r2SCAN meta-GGA run on TiNb3C4 (Pm-3m) (remark: doubtful: it includes the strain energy of another functional's geometry) finished: energy of mixing from TiC and NbC in the Fm-3m structure = -31.11 meV/atom